According to r2SCAN, TiZrCr (space group Imma) has a unit cell volume (12 atoms) of 202.3 Å³. At the r2SCAN level, NaBeP (space group P-6m2) shows a unit cell volume of 51.89 Å³ and a number of formula units Z of 1.